At the B3LYP level, NaInTe2 (I4/mcm) shows a unit cell volume (16 atoms) of 552.5 Å³.
According to N12, VFe3 (I4/mmm) (remark: doubtful) has a unit-cell volume (8 atoms) of 90.41 Å³.
According to OFR2, rock-salt tin telluride has a cell volume (Z = 4) of 249.1 Å³.
At the DFT-PBEsol level, YAg2Zn2 (I4/mmm) shows a conventional cell volume (Z = 2) of 186.4 Å³.
At the SevenNet-l3i5+D3(BJ) (machine-learned potential) level, Pb2LaTaO6 (C2/m) shows a conventional cell volume (Z = 2) of 309.8 Å³.
According to DFT (r2SCAN), HfTiSi2O8 (I-4m2) has a unit cell volume (24 atoms) of 246.2 Å³.
At the BEEF-vdW level, AlSiS3 (P-31m) shows a cell volume V (Z = 2) of 195.7 Å³ and a volume per atom of 19.57 Å³.
According to DFT-PBEsol, LaGeTaO6 (P-31c) has a unit cell volume of 236.4 Å³ and a number of formula units Z of 2.
At the r²SCAN+U level, Li3Mn5Cr3O16 (Cm) shows a cell volume (54 atoms) of 545.9 Å³.
At the DFT (r2SCAN) level, perovskite praseodymium cobaltite (Pnma) shows a volume of the unit cell of 217.8 Å³ and a number of formula units Z of 4.
At the SevenNet-0 (machine-learned potential) level, YSi2 (yttrium disilicide) (P6/mmm) shows a volume of the unit cell of 57.79 Å³ and a number of atoms in the cell of 3.
According to MACE-MPA-0 (machine-learned potential), Mn3Co4Ga (I4/mmm) has a cell volume V of 383.1 Å³, a number of atoms in the cell of 32 and a volume per atom of 11.97 Å³.
According to rVV10, Pb2Sc2STe4 (R3m) has a unit cell volume (hexagonal axes) of 859.0 Å³ and a number of formula units Z of 3.
According to r²SCAN+rVV10, In2GaBi2 (Ibam) has a cell volume V of 526.8 Å³ and a number of atoms in the cell of 20.
According to r²SCAN+rVV10, K2BaMgBi2 (Pmc21) has a unit-cell volume of 445.7 Å³, a number of atoms in the cell of 12 and a volume per atom of 37.14 Å³.
According to SG4, FrScTe2 (P63/mmc) has a cell volume (Z = 2) of 279.8 Å³.
According to hybrid DFT (HSE06), Ba2H2O2ClBr (P3m1) has a conventional cell volume of 184.6 Å³ and a number of atoms in the cell of 8.
According to DFT-PBEsol, TiVMoN3 (P3m1) has a unit cell volume of 55.17 Å³ and a number of formula units Z of 1.
At the hybrid DFT (HSE06) level, Cs2UO4 (cesium uranate) (I4/mmm) shows a cell volume (14 atoms) of 293.3 Å³.
According to SCAN+rVV10, laitakarite (Bi4Se3) has a unit-cell volume (hexagonal axes) of 633.2 Å³, a number of atoms in the cell of 21 and a volume per atom of 30.15 Å³.
At the r²SCAN+D3(BJ) level, HgF (I4/mmm) shows a cell volume V (8 atoms) of 144.3 Å³ and a volume per atom of 18.03 Å³.
According to hybrid DFT (HSE06), Cu2MgSiSeS3 (Pmn21) has a unit cell volume (16 atoms) of 316.2 Å³ and a volume per atom of 19.76 Å³.
According to SevenNet-l3i5 (machine-learned potential), rock-salt mercury telluride (Fm-3m) has a cell volume V (Z = 4) of 233.0 Å³ and a volume per atom of 29.13 Å³.
According to DFT (r2SCAN), MgAl2 (Cmmm) has a conventional cell volume (12 atoms) of 213.1 Å³.
At the LAK level, RbLiGeF6 (P312) shows a unit cell volume of 136.5 Å³, a number of atoms in the cell of 9 and a volume per atom of 15.17 Å³.
According to DFT (r2SCAN), Cs(BF4)F2 (I-4m2) has a unit cell volume (Z = 2) of 290.1 Å³ and a volume per atom of 18.13 Å³.
According to DFT-PBEsol, CoPtNi2 (I-4m2) has a unit cell volume (Z = 2) of 93.40 Å³.
At the r²SCAN+U+rVV10 level, Mn2Pt5O12 (P-1) shows a conventional cell volume of 234.3 Å³ and a number of formula units Z of 1.
At the DFT (LDA) level, HfTi2VN4 (P3m1) shows a conventional cell volume (8 atoms) of 75.10 Å³.
At the DFT-PBEsol level, NbMo (Pm-3m) shows a unit cell volume (Z = 1) of 32.52 Å³.
According to r²SCAN+rVV10, ScInS2 (R-3m) has a cell volume (hexagonal axes) of 267.2 Å³ and a number of atoms in the cell of 12.
According to r²SCAN+rVV10, FeSe (iron selenide) (Pnma) has a conventional cell volume (8 atoms) of 134.1 Å³ and a volume per atom of 16.76 Å³.